LiEuSF (P4/nmm) / SevenNet-l3i5 (machine-learned potential) / conventional cell volume 139.4 Å³ / number of formula units Z 2 / volume per atom 17.42 Å³